Simulation summary

Formula  Space group  Case  Method  Remark  Result
Ag2La2O2TeSe  P4mm  H at an interstitial site  r2SCAN with HSE06 band edges  further charges may be stable  transition level ε(1+/1−) measured from the VBM 1.07 eV; transition level ε(1+/1−) measured down from the CBM 0.97 eV
Ti2Nd2O5S2  I4/mmm  Mg at the Nd position  r2SCAN with HSE06 band edges  further charges may be stable; 4f levels left out  transition level ε(0/1−) measured from the VBM 0.28 eV; transition level ε(0/1−) measured down from the CBM 1.75 eV
Hf2(CN2)N2  P-3m1  interstitial Cu  r2SCAN with HSE06 band edges  -  transition level ε(1+/1−) measured from the VBM 2.46 eV; transition level ε(1+/1−) measured down from the CBM 1.09 eV
AgNbP2O8  C2/m  N at the O position, on the 8j site with fractional coordinates 0.08, 0.26, 0.67  r2SCAN with HSE06 band edges  further charges may be stable  transition level ε(0/1−) measured from the VBM 1.16 eV; transition level ε(0/1−) measured down from the CBM 1.83 eV
Ba2OSe  Pmn21  La on Ba's site, site 2a at 0 0.07 0  hybrid DFT (HSE06)  -  transition level ε(1+/0) measured from the VBM 2.88 eV; transition level ε(1+/0) measured down from the CBM 0.02 eV
Al2Se3 (aluminum selenide)  Cc  N at the Se position, position 4a, x/a = 0.36, y/b = 0.41, z/c = 0.12  hybrid DFT (HSE06)  further charges may be stable  transition level ε(0/1−) measured from the VBM 0.38 eV; transition level ε(0/1−) measured down from the CBM 2.52 eV
ordered CdTe0.75Se0.25  R3m  Se vacancy  DD-RSH-CAM  further charges may be stable  transition level ε(2+/0) measured from the VBM 1.03 eV; transition level ε(2+/0) measured down from the CBM 0.54 eV
4H-SiC  P63mc  B on Si's site next to a vacancy of Si  DFT (r2SCAN)  B_Si–v_Si(0) can rearrange into a lower defect; B_Si–v_Si can rearrange into a lower defect  transition level ε(0/1−) measured from the VBM 0.64 eV
BaCl2·H2O  Pnma  F at the O position  r2SCAN with HSE06 band edges  -  transition level ε(1+/1−) measured from the VBM 2.89 eV; transition level ε(1+/1−) measured down from the CBM 3.72 eV
CaSi(BO3)2  R-3  B on Si's site  r2SCAN with HSE06 band edges  further charges may be stable  transition level ε(3+/2+) measured from the VBM 0.51 eV; transition level ε(3+/2+) measured down from the CBM 7.34 eV; transition level ε(2+/1+) measured from the VBM 1.56 eV; transition level ε(2+/1+) measured down from the CBM 6.29 eV; transition level ε(1+/1−) measured from the VBM 2.15 eV; transition level ε(1+/1−) measured down from the CBM 5.70 eV
Pd3Ta2Se8  Pbam  W at the Ta position  DD-RSH-CAM  -  transition level ε(1+/0) measured from the VBM 0.84 eV; transition level ε(1+/0) measured down from the CBM 0.41 eV
HgCd3Te4  P-4m2  La on Hg's site  hybrid DFT (HSE06)  -  transition level ε(1+/0) measured from the VBM 1.11 eV; transition level ε(1+/0) measured down from the CBM 0.00 eV